HfSnO4 [I4_1md, No. 109] | r2SCAN | Froehlich coupling parameter of the electron polaron 1.50 | conduction-band polaron binding energy 112 meV | electron polaron effective mass 0.46 m_0 | valence-band Fröhlich constant 3.39 | hole polaron binding energy 261 meV | effective mass of the hole polaron 3.8 m_0